Simulation summary

We ran r²SCAN on SnMn₂CrN [No. 123] and found that its energy above hull is 52 meV/atom, its cohesive energy is 3.93 eV/atom, its states at Fermi level is 0.30 per eV per atom, its unenhanced Sommerfeld coefficient is 3.50 mJ/(mol K²), its density is 7.04 g/cm³ and its formation energy with spin-orbit coupling is -0.328 eV/atom.
When Sn₃Tl₂Se₆ [No. 12] is calculated with r2SCAN+rVV10, the energy above hull is 43 meV/atom, the cohesive energy is 3.27 eV/atom, the states at Fermi level is 0.53 per eV per atom, the unenhanced Sommerfeld coefficient is 13.9 mJ/(mol K²), the density is 6.58 g/cm³ and the formation energy with spin-orbit coupling is -0.402 eV/atom.
When Fe4Rh3Ir [Pmmm] is calculated with r²SCAN, the energy above hull is 11 meV/atom, the cohesive energy is 5.48 eV/atom, the states at Fermi level is 0.82 per eV per atom, the unenhanced Sommerfeld coefficient is 15.44 mJ/(mol K²), the density is 11.18 g/cm³ and the formation energy with spin-orbit coupling is -0.212 eV/atom.
When GaMnCu₂ [No. 225] is calculated with r²SCAN, the energy above hull is 25 meV/atom, the cohesive energy is 3.60 eV/atom, the states at Fermi level is 0.31 per eV per atom, the unenhanced Sommerfeld coefficient is 2.88 mJ/(mol K²) and the density is 8.09 g/cm³.
We ran r2SCAN+rVV10 on SnPdSrSb [No. 63] and found that its energy above hull is 58 meV/atom, its cohesive energy is 3.95 eV/atom, its states at Fermi level is 0.45 per eV per atom, its unenhanced Sommerfeld coefficient is 4.20 mJ/(mol K²), its density is 6.92 g/cm³ and its formation energy with spin-orbit coupling is -0.788 eV/atom.
We ran r²SCAN on NiV₂Ge [No. 11] and found that its energy above hull is 36 meV/atom, its cohesive energy is 4.80 eV/atom, its states at Fermi level is 0.57 per eV per atom, its unenhanced Sommerfeld coefficient is 5.40 mJ/(mol K²) and its density is 7.61 g/cm³.
When Na2CdPb [F-43m] is calculated with r²SCAN, the energy above hull is 7 meV/atom, the cohesive energy is 1.74 eV/atom, the states at Fermi level is 0.10 per eV per atom, the unenhanced Sommerfeld coefficient is 0.92 mJ/(mol K²), the density is 6.07 g/cm³ and the formation energy with spin-orbit coupling is -0.248 eV/atom.
We ran r²SCAN on Zn₆RuNiSr₂ [No. 166] and found that its energy above hull is 4 meV/atom, its cohesive energy is 2.56 eV/atom, its states at Fermi level is 0.39 per eV per atom, its unenhanced Sommerfeld coefficient is 9.1 mJ/(mol K²) and its density is 5.98 g/cm³.
When Ca₈P₅ [No. 38] is calculated with r2SCAN+rVV10, the energy above hull is 33 meV/atom, the cohesive energy is 3.99 eV/atom, the states at Fermi level is 0.28 per eV per atom, the unenhanced Sommerfeld coefficient is 8.7 mJ/(mol K²) and the density is 2.40 g/cm³.
When PdFe₂Y₆ [No. 71] is calculated with r²SCAN, the energy above hull is 94 meV/atom, the cohesive energy is 4.36 eV/atom, the states at Fermi level is 0.81 per eV per atom, the unenhanced Sommerfeld coefficient is 17.19 mJ/(mol K²) and the density is 5.55 g/cm³.
When AgCoLa₂N [No. 123] is calculated with r²SCAN, the energy above hull is 93 meV/atom, the cohesive energy is 4.68 eV/atom, the states at Fermi level is 0.60 per eV per atom, the unenhanced Sommerfeld coefficient is 7.05 mJ/(mol K²) and the density is 7.37 g/cm³.
We ran r²SCAN on ScNiIrSi3 [I4/mmm] and found that its energy above hull is 37 meV/atom, its cohesive energy is 5.75 eV/atom, its states at Fermi level is 0.34 per eV per atom, its unenhanced Sommerfeld coefficient is 4.86 mJ/(mol K²), its density is 7.02 g/cm³ and its formation energy with spin-orbit coupling is -0.775 eV/atom.
We ran r²SCAN on GaZr₅ [No. 65] and found that its energy above hull is 70 meV/atom, its cohesive energy is 5.41 eV/atom, its states at Fermi level is 1.10 per eV per atom, its unenhanced Sommerfeld coefficient is 15.60 mJ/(mol K²) and its density is 6.76 g/cm³.
We ran r²SCAN on Au₂AsP₂ [No. 12] and found that its energy above hull is 0.0 meV/atom, its cohesive energy is 3.45 eV/atom, its states at Fermi level is 0.01 per eV per atom, its unenhanced Sommerfeld coefficient is 0.10 mJ/(mol K²), its density is 8.78 g/cm³ and its formation energy with spin-orbit coupling is -0.156 eV/atom.
We ran r²SCAN on BiPdMg₂ [No. 123] and found that its energy above hull is 112 meV/atom, its cohesive energy is 2.84 eV/atom, its states at Fermi level is 0.35 per eV per atom, its unenhanced Sommerfeld coefficient is 3.32 mJ/(mol K²), its density is 7.17 g/cm³ and its formation energy with spin-orbit coupling is -0.368 eV/atom.
We ran r²SCAN on GaIn [No. 47] and found that its energy above hull is 105 meV/atom, its cohesive energy is 2.51 eV/atom, its states at Fermi level is 0.39 per eV per atom, its unenhanced Sommerfeld coefficient is 1.84 mJ/(mol K²) and its density is 6.92 g/cm³.